Simulation summary

PBE predicts that HgZn₂O₃ (P3m1) has a cell volume V (6 atoms) of 84.58 Å³. r2SCAN gives Sc₃GaN₂ (P6₃/mmc) a volume of the unit cell (12 atoms) of 172.0 Å³. r2SCAN predicts that Cr2Be (I4/mcm) has a unit cell volume of 142.8 Å³ and a number of atoms in the cell of 12. HSE06 gives Mg₃S₂Se (Immm) a conventional cell volume of 221.7 Å³ and a number of atoms in the cell of 12.